DFT results

[r2SCAN] CaAsO₂I in P2₁/m: hole effective mass along the b axis = 0.93 mₑ, hole effective mass mh* at 8° from [100] = 1.8 mₑ, hole effective mass at 8° from the normal to the ab plane = 8.8 mₑ
[r2SCAN+rVV10] GdAuS₂ in R-3m: mh* (ab plane) = 0.85 mₑ, hole effective mass along the c axis = 0.41 mₑ